Computed values

* Pd₅Pt₂Au₂ (P1̄): DFT-r2SCAN plasma energy 4.62 eV, root-mean-square Fermi velocity 3.18 ×10⁵ m/s, interconnect figure of merit ρλ 9.67 ×10⁻¹⁶ Ω m², min. plasma freq. 4.11 eV, plasma frequency along the direction where it is highest 5.02 eV, ρ × λ (best axis) 8.35 ×10⁻¹⁶ Ω m²
* Na₂ZnSi₂S₆ (Cc): DFT-HSE06 theoretical direct gap Eg^dir 4.39 eV, theoretical electronic band gap Eg with SOC included 4.33 eV
* CaYAgTe₂Se (Cmcm): r2SCAN+rVV10 and r2SCAN Fröhlich polaron constant α of conduction electrons 1.34, polaron binding energy for electrons 32 meV, e⁻ polaron eff. mass 0.83 mₑ, hole–LO-phonon Fröhlich coupling αh 1.12, hole polaron binding energy 26 meV, m* (hole polaron) 0.58 mₑ
* cubic BaF₂(111)/trigonal ZrSe₂(0001): r2SCAN+rVV10 work of separation W_sep 0.239 J m⁻², minimum interfacial distance 3.01 Å, interface dipole potential -0.102 eV
* RaCo(SO₄)₂ (P1̄): r2SCAN+U shifted to the HSE06 gap index of refraction at 589 nm along a principal axis tilted 27° from a 1.64, index of refraction at 589 nm along a principal axis tilted 42° from b 1.65, principal refractive index at 589 nm (axis inclined 26° to c) 1.67
* cubic CaF₂, Fᵢ–La_{Ca} pair: PBE0 (remark: the host may rearrange around La_Ca–F_i(-2); the host may rearrange around La_Ca(-1)) association energy (energy released on pairing) for La_{Ca}⁻ + Fᵢ⁻ → (La_{Ca}–Fᵢ)²⁻ -0.16 eV
* Rb₂AuI₆ (P1̄): r2SCAN+rVV10 formation enthalpy -0.7 eV per atom
* VCr2Mn (F-43m), (110) surface, 6.0 Å film: DFT-r2SCAN (remark: doubtful: the run may have ended in a false, metastable or unconverged electronic or spin state) net spin moment 1.5 μB per atom
* AgCuCdSiTe₄ (I4̄), temperature: 600, carriers: electrons, doping: 19: AMSET, without screening, in r2SCAN with spin-orbit coupling Seebeck coefficient calculated with AMSET at 600 K and an electron concentration of 10¹⁹ cm⁻³ -193 μV K⁻¹
* non-crystalline Ga₈Sb₇Se₇₂.₂S₁₂.₈: a learned potential density 4.166 g/cm^3, number density 33.340 atoms/nm³
* ZrSn2O6 (P-31m), holes: r2SCAN + spin-orbit coupling S (600 K, doping 1e+18 cm⁻³) 837 μV K⁻¹, S (600 K, doping 1e+19 cm⁻³) 638 μV K⁻¹, S (600 K, doping 1e+20 cm⁻³) 440 μV K⁻¹, S (600 K, doping 1e+21 cm⁻³) 244 μV K⁻¹
* BaAg2SiSe4 (I222): r2SCAN+rVV10 (remark: without LO-TO splitting) highest phonon wavenumber at q = 0 (without LO–TO splitting) 415 cm⁻¹
* monoclinic Sm₂MoO₆: r2SCAN shifted to the HSE06 gap refractive index n (λ → ∞) 2.13, electronic dielectric constant 4.54, n(589 nm) 2.19, birefringence in the long-wavelength limit 0.094, birefringence (λ = 589 nm) 0.108, reciprocal dispersive power 25
* BiAlTe₃ (P2₁/m): SOGGA minimum optical phonon frequency ω_min at the Γ point (imaginary modes negative) 21.07 cm⁻¹
* InSbTe₃ (R3m): r2SCAN+rVV10 layer thickness between outermost atomic planes 7.10 Å, lattice strain on going from bulk to free-standing monolayer -0.4 %, basal spacing of the crystal 10.14 Å, d_min (interlayer, atom to atom) 3.93 Å
* Ba3NF3 (P21/m): r2SCAN + spin-orbit coupling (remark: The undoped crystal's own electrons and holes change the coefficient by 10 μV/K or more up to 10¹⁸ per cm³ at 900 K, and the second set's often at heavier doping and lower temperature too. Those values hang on the gap, and on giving electrons and holes the same relaxation time. r2SCAN usually makes a gap too narrow. HSE06 gives these bands a gap of 2.27 eV) Seebeck coefficient S of the undoped material at 900 K -716 μV K⁻¹
* MgZrPt₂ (Fm3̄m): DFT-r2SCAN Zr 4d electron count per atom (filled states) 3.1, occupied Zr 4d band center relative to the Fermi level -3.32 eV, Pt 5d electron count per atom (filled states) 9.1, occupied Pt 5d band center relative to the Fermi level -3.73 eV
* Y₂RhCu₃ (Fmmm): DFT-r2SCAN Vzz(Rh) 6.34 ×10²¹ V/m², η of the EFG at Rh 0.72
* Y₃Mg₃PdGe₂ (P6̄2m): DFT-r2SCAN g(EF) 0.28 per eV per atom
* La₁₂Co₆Zn (Im3̄): DFT-r2SCAN density 6.65 g/cm^3
* Pa₂NiSi₃ (Pmm2): DFT-r2SCAN Si 3p electron count per atom (filled states) 2.6, occupied Si 3p band center relative to the Fermi level -3.70 eV
* Y2RuIr3Ga4 (P-4m2): DFT-r2SCAN real part of the relative permittivity at 633 nm -2.1, imaginary dielectric function ε2(633 nm) 23
* Mg₂NbRh₃ (P3̄m1): DFT-r2SCAN Vzz(Mg) -0.14 ×10²¹ V/m², η of the EFG at Mg 0.00, Mg NQCC (absolute value) 0.670 MHz, highest-frequency Mg NQR line 0.201 MHz, Vzz(Nb) 2.30 ×10²¹ V/m², η of the EFG at Nb 0.00
* ordered CaMgGe₀.₅Si₀.₅ (P4mm), Li_{Ca} center, 1b site (0.5, 0.5, 0.31), under growth conditions most favorable to the defect: r2SCAN with HSE06 band edges formation energy with the Fermi level at midgap 0.25 eV
* K₂Pb₂O₃ (I2₁3): HSE06 + spin-orbit coupling Seebeck coefficient S of the undoped material at 900 K 273 μV K⁻¹
* NbPt₃ (I4/mmm): DFT-r2SCAN net spin moment 0.0 μB per atom
* ordered ScSb₀.₅P₀.₅ (P6₃/mmc): DFT-HSE06 theoretical electronic band gap Eg with SOC included 0.00 eV
* LaCu₂Zn (R3̄m): DFT-r2SCAN interband contribution to ε2 at 3 eV 8.3, interband contribution to ε2 at 5 eV 7.5
* CsCdTlF4 (I4mm): DFT-r2SCAN me* 0.59 mₑ
* C9H7NS (P212121): r2SCAN+rVV10 shifted to the HSE06 gap photon energy at which the direct absorption coefficient reaches 1 μm⁻¹ 3.74 eV, theoretical offset of the absorption onset above the band gap 0.01 eV, photon energy at which the direct absorption coefficient reaches 10 μm⁻¹ 3.75 eV, α_direct at λ = 589 nm 0.00 per μm, photovoltaic efficiency limit of a 0.5 μm film from direct optical transitions 0.4 %
* SrCmIO₆ (P3̄1c): DFT-r2SCAN O 2p electron count per atom (filled states) 5.0, occupied O 2p band center relative to the valence band maximum -2.93 eV
* ZnAl₂Te₄ (P4̄2m), Ni_{Al} center, substitution level 1/8: DFT-HSE06 substitutional energy 1.9 eV